Calculated properties

Ba₂Hf₃O₈ (No. 12), nitrogen interstitial (Nᵢ) / r2SCAN / net spin moment change of the simulation cell after inserting one nitrogen atom 1 Bohr magnetons